r2SCAN predicts that LaNi2SnAs (space group No. 129) has an electrons per atom (filled shells, Sn 5s) of 1.4, a band centre from the Fermi level (filled shells, Sn 5s) of -7.72 eV, an electrons per atom (filled shells, Sn 5p) of 3.0, a band centre from the Fermi level (filled shells, Sn 5p) of -2.69 eV, an electrons per atom (filled shells, As 4s) of 1.6 and a band centre from the Fermi level (filled shells, As 4s) of -11.41 eV.

r2SCAN+rVV10 gives Tl3CeTe3 (space group No. 11) an electrons per atom (filled shells, Te 5s) of 1.7, a band centre from the valence band top (filled shells, Te 5s) of -10.79 eV, an electrons per atom (filled shells, Te 5p) of 4.4 and a band centre from the valence band top (filled shells, Te 5p) of -2.16 eV.

r2SCAN predicts that TiTa3C2As2 (space group P3m1) has an electrons per atom (filled shells, Ti 3d) of 2.9, a band centre from the Fermi level (filled shells, Ti 3d) of -2.97 eV, an electrons per atom (filled shells, Ta 5d) of 3.9, a band centre from the Fermi level (filled shells, Ta 5d) of -4.12 eV, an electrons per atom (filled shells, C 2p) of 3.3 and a band centre from the Fermi level (filled shells, C 2p) of -4.88 eV.

r2SCAN+rVV10 predicts that C20H20MnN2O8 (space group No. 2) has an electrons per atom (filled shells, N 2p) of 3.2, a band centre from the valence band top (filled shells, N 2p) of -5.46 eV, an electrons per atom (filled shells, H 1s) of 0.6, a band centre from the valence band top (filled shells, H 1s) of -7.35 eV, an electrons per atom (filled shells, Mn 3d) of 5.2 and a band centre from the valence band top (filled shells, Mn 3d) of -1.85 eV.

r2SCAN gives V6Mn7 (space group No. 166) an electrons per atom (filled shells, V 3d) of 3.9, a band centre from the Fermi level (filled shells, V 3d) of -1.90 eV, an electrons per atom (filled shells, Mn 3d) of 5.9 and a band centre from the Fermi level (filled shells, Mn 3d) of -2.43 eV.

r2SCAN+rVV10 gives Tl3La2YSe6 (space group C2/m) an electrons per atom (filled shells, Y 4d) of 1.7, an electrons per atom (filled shells, Se 4p) of 4.6 and a band centre from the valence band top (filled shells, Se 4p) of -2.28 eV.

r2SCAN gives Li2LaAtO6 (space group No. 148) an electrons per atom (filled shells, La 5d) of 1.1, a band centre from the valence band top (filled shells, La 5d) of -2.36 eV, an electrons per atom (filled shells, La 4f) of 0.2, a band centre from the valence band top (filled shells, La 4f) of -1.19 eV, an electrons per atom (filled shells, At 6p) of 1.5 and a band centre from the valence band top (filled shells, At 6p) of -4.93 eV.

r2SCAN gives NiRhSn2 (space group No. 58) an electrons per atom (filled shells, Ni 3d) of 8.9, a band centre from the Fermi level (filled shells, Ni 3d) of -1.77 eV, an electrons per atom (filled shells, Rh 4d) of 8.5, a band centre from the Fermi level (filled shells, Rh 4d) of -2.62 eV, an electrons per atom (filled shells, Sn 5s) of 1.5 and a band centre from the Fermi level (filled shells, Sn 5s) of -7.48 eV.

r2SCAN gives Th3Ni4Si4 (space group Immm) an electrons per atom (filled shells, Th 6d) of 2.9, a band centre from the Fermi level (filled shells, Th 6d) of -2.63 eV, an electrons per atom (filled shells, Th 5f) of 0.5, a band centre from the Fermi level (filled shells, Th 5f) of -1.83 eV, an electrons per atom (filled shells, Ni 3d) of 8.8 and a band centre from the Fermi level (filled shells, Ni 3d) of -2.16 eV.

r2SCAN gives Ba2Si2O5(OH)2·H2O (space group No. 43) an electrons per atom (filled shells, O 2p) of 5.2 and a band centre from the valence band top (filled shells, O 2p) of -2.18 eV.

r2SCAN predicts that Ca3Cu3Ga8 (space group No. 71) has an electrons per atom (filled shells, Cu 3d) of 9.7, a band centre from the Fermi level (filled shells, Cu 3d) of -3.30 eV, an electrons per atom (filled shells, Ga 4s) of 1.2, a band centre from the Fermi level (filled shells, Ga 4s) of -6.62 eV, an electrons per atom (filled shells, Ga 4p) of 2.5 and a band centre from the Fermi level (filled shells, Ga 4p) of -3.13 eV.

r2SCAN predicts that Sr3CuSn3 (space group No. 12) has an electrons per atom (filled shells, Cu 3d) of 9.8, a band centre from the Fermi level (filled shells, Cu 3d) of -2.64 eV, an electrons per atom (filled shells, Sn 5s) of 1.6, a band centre from the Fermi level (filled shells, Sn 5s) of -7.12 eV, an electrons per atom (filled shells, Sn 5p) of 3.6 and a band centre from the Fermi level (filled shells, Sn 5p) of -1.79 eV.

r2SCAN gives La2ScRhPd2Sn3 (space group No. 38) an electrons per atom (filled shells, Sn 5p) of 2.8 and a band centre from the Fermi level (filled shells, Sn 5p) of -2.57 eV.

r2SCAN predicts that IrPtZnAl (space group No. 99) has an electrons per atom (filled shells, Al 3p) of 2.3 and a band centre from the Fermi level (filled shells, Al 3p) of -5.27 eV.

r2SCAN predicts that Ni3Co3S8 (space group No. 166) has an electrons per atom (filled shells, Ni 3d) of 8.7, a band centre from the Fermi level (filled shells, Ni 3d) of -2.32 eV, an electrons per atom (filled shells, Co 3d) of 7.7, a band centre from the Fermi level (filled shells, Co 3d) of -2.08 eV, an electrons per atom (filled shells, S 3p) of 4.5 and a band centre from the Fermi level (filled shells, S 3p) of -4.44 eV.

r2SCAN gives MoRh2Pt6 (space group No. 136) an electrons per atom (filled shells, Mo 4d) of 5.0, a band centre from the Fermi level (filled shells, Mo 4d) of -3.85 eV, an electrons per atom (filled shells, Rh 4d) of 8.2, a band centre from the Fermi level (filled shells, Rh 4d) of -2.93 eV, an electrons per atom (filled shells, Pt 5d) of 8.9 and a band centre from the Fermi level (filled shells, Pt 5d) of -3.83 eV.

r2SCAN gives UAl2Si (space group P4/mmm) an electrons per atom (filled shells, U 6d) of 3.5, a band centre from the Fermi level (filled shells, U 6d) of -3.37 eV, an electrons per atom (filled shells, U 5f) of 3.0, a band centre from the Fermi level (filled shells, U 5f) of -0.97 eV, an electrons per atom (filled shells, Al 3p) of 1.7 and a band centre from the Fermi level (filled shells, Al 3p) of -3.36 eV.

r2SCAN+U predicts that Na3Fe5O9 (space group No. 15) has an electrons per atom (filled shells, Fe 3d) of 5.7, a band centre from the valence band top (filled shells, Fe 3d) of -5.15 eV, an electrons per atom (filled shells, O 2p) of 5.2 and a band centre from the valence band top (filled shells, O 2p) of -2.55 eV.

r2SCAN gives CrIr3 (space group P63/mmc) an electrons per atom (filled shells, Cr 3d) of 5.1, a band centre from the Fermi level (filled shells, Cr 3d) of -2.52 eV, an electrons per atom (filled shells, Ir 5d) of 7.8 and a band centre from the Fermi level (filled shells, Ir 5d) of -3.99 eV.

r2SCAN gives Y2Cu3AgAl4 (space group No. 115) an electrons per atom (filled shells, Y 4d) of 2.2, a band centre from the Fermi level (filled shells, Y 4d) of -2.04 eV, an electrons per atom (filled shells, Cu 3d) of 9.7, a band centre from the Fermi level (filled shells, Cu 3d) of -3.52 eV, an electrons per atom (filled shells, Ag 4d) of 9.7 and a band centre from the Fermi level (filled shells, Ag 4d) of -5.77 eV.

r2SCAN predicts that K2C3O3N3H (dipotassium hydrogen cyanurate) (space group No. 63) has an electrons per atom (filled shells, N 2p) of 3.9, a band centre from the valence band top (filled shells, N 2p) of -3.73 eV, an electrons per atom (filled shells, H 1s) of 0.5 and a band centre from the valence band top (filled shells, H 1s) of -8.10 eV.

r2SCAN predicts that Ni2AuSe4 (space group P-1) has an electrons per atom (filled shells, Ni 3d) of 8.7, a band centre from the Fermi level (filled shells, Ni 3d) of -2.22 eV, an electrons per atom (filled shells, Au 5d) of 9.4, a band centre from the Fermi level (filled shells, Au 5d) of -4.55 eV, an electrons per atom (filled shells, Se 4p) of 4.4 and a band centre from the Fermi level (filled shells, Se 4p) of -3.79 eV.

r2SCAN+rVV10 gives C13H21BrMgO (space group P-1) an electrons per atom (filled shells, Br 4p) of 5.7 and a band centre from the valence band top (filled shells, Br 4p) of -2.43 eV.

r2SCAN+U gives CoFe3Sb2(PO4)6 (space group No. 146) an electrons per atom (filled shells, Sb 5p) of 1.3, a band centre from the valence band top (filled shells, Sb 5p) of -4.14 eV, an electrons per atom (filled shells, P 3p) of 1.0, a band centre from the valence band top (filled shells, P 3p) of -5.07 eV, an electrons per atom (filled shells, O 2p) of 5.1 and a band centre from the valence band top (filled shells, O 2p) of -2.99 eV.